Simulation summary

sulphur (S) (space group P3$_1$21); SevenNet-0 (machine-learned potential) (remark: doubtful: it relaxed to a cell whose proportions differ from the given one's by over 8%); unit cell volume 94.07 Å³; number of atoms in the cell 3
Sr$_2$PH (space group P3m1); DFT (PBEsol); unit cell volume (Z = 1) 114.8 Å³
In$_2$GaPSb$_2$ (space group I-4m2); optB86b-vdW; unit cell volume (12 atoms) 361.3 Å³; volume per atom 30.11 Å³
Hg2STe (space group R3m); DFT (PBEsol); unit cell volume (hexagonal axes) 359.7 Å³; number of atoms in the cell 12
Nb$_2$Ni$_3$Ag (space group R-3m); PET-OMat-S (machine-learned potential); unit cell volume (hexagonal axes) 256.4 Å³; number of formula units Z 3; volume per atom 14.25 Å³
Al$_5$InAs$_6$ (space group P31m); DFT (PBEsol); unit cell volume (Z = 1) 284.2 Å³; volume per atom 23.68 Å³
CaPbTi$_2$O$_6$ (space group P4/mmm); DFT (PBE); unit cell volume 120.7 Å³; number of atoms in the cell 10
Tl$_2$Zr$_4$N$_3$ (space group P-3m1); r2SCAN meta-GGA; unit cell volume 145.6 Å³; number of atoms in the cell 9; volume per atom 16.18 Å³
Sr$_2$CuGa$_3$ (space group P-6m2); MS-PBEl; unit cell volume (Z = 1) 152.4 Å³
In3Al2P2Sb3 (space group R3m); r²SCAN+SOC; unit cell volume (hexagonal axes) 866.2 Å³; number of formula units Z 3
Al$_4$PAsSb$_2$ (space group P3m1); r2SCAN meta-GGA; unit cell volume 203.3 Å³; number of atoms in the cell 8; volume per atom 25.42 Å³
ScIn (space group P4/mmm); r2SCAN meta-GGA; unit cell volume (2 atoms) 44.54 Å³